Simulation summary

rhombohedral KNbO3 [R3m], at 6 GPa by PBEsol => calculated min. direct gap 2.711 eV
KO3Br [R3m] by WC => calculated min. direct gap 3.614 eV